Simulation summary

NiCo2PdTe6 (R3) was studied in r²SCAN, where its distance between the nearest cobalt and tellurium atoms equals 2.56 angstrom, its distance between the nearest nickel and tellurium atoms equals 2.57 angstrom and its distance between the nearest palladium and tellurium atoms equals 2.68 angstrom.
Within r2SCAN+U, Sr2FeNbO6 (Fm-3m) is found to have a distance between the nearest niobium and oxygen atoms of 1.98 angstrom, a distance between the nearest iron and oxygen atoms of 2.00 angstrom and a distance between the nearest strontium and oxygen atoms of 2.81 angstrom.
Within r²SCAN, Sc4Pt2Au (R-3m) is found to have a distance between the nearest scandium and platinum atoms of 2.73 angstrom and a distance between the nearest scandium and gold atoms of 2.88 angstrom.
SmTbY2N4 (P2/m) was studied in r²SCAN, where its distance between the nearest yttrium and nitrogen atoms equals 2.45 angstrom, its distance between the nearest terbium and nitrogen atoms equals 2.48 angstrom and its distance between the nearest samarium and nitrogen atoms equals 2.49 angstrom.